| formula | space group | system | theory | remark | substitution energy [eV] |
|---|---|---|---|---|---|
| In5AlP6 | Pmm2 | Mg substituting for In (site 2 of 3), 1 in 10 | SevenNet-0 (machine-learned potential) | - | -0.48 |
| La6BiAs3Te2 | P-1 | Lu substituting for La (next to 3 As, 2 Bi and 1 Te), 1 in 18 | PBEsol | - | 0.63 |
| ScBiRu2O6 | R3 | Mg substituting for Sc, 1 in 4 | BEEF-vdW | doubtful: it includes the strain energy of another functional's geometry | 2.25 |
| D022 VAl₃ | - | substitutional manganese on the aluminum site (site 2 of 2), 1 of 27 replaced | HSE06 | doubtful | 0.76 |
| USeO5 | P21/m | S substituting for O (site 1 of 3), 1 in 20 | HSE06+D3(BJ) | doubtful: it includes the strain energy of another functional's geometry | 2.49 |
| chalcopyrite MgGeP₂ | - | substitutional molybdenum on the germanium site, 1 of 10 replaced | r²SCAN | - | 1.11 |
| tetragonal PdPtNi₂Ge₂ | P4mm, tetragonal | substitutional gallium on the germanium site (next to 4 Ni, 1 Pd and 4 Pt), 1 of 8 replaced | r²SCAN | - | -0.40 |
| NiAs-type NbS | - | substitutional nitrogen on the sulfur site, 1 of 18 replaced | rev-vdW-DF2 | doubtful: it includes the strain energy of another functional's geometry | 0.87 |
| La2ZnN2 | I4/mmm | P substituting for N, 1 in 10 | LDA | doubtful: it includes the strain energy of another functional's geometry | 1.31 |
| hexagonal LaNi₂In | P6₃/mmc, hexagonal | substitutional strontium on the lanthanum site, 1 of 8 replaced | BEEF-vdW | doubtful: it includes the strain energy of another functional's geometry | 0.84 |
| tetragonal MgLa₂Cu₄Si₃ | P4̄m2, tetragonal | substitutional calcium on the magnesium site, 1 of 4 replaced | PBEsol | - | 0.72 |
| HgIn2PbCl4 | C2/m | Cd substituting for In, 1 in 6 | HSE06 | doubtful: it relaxed to a cell whose proportions differ from the given one's by over 8% | 0.84 |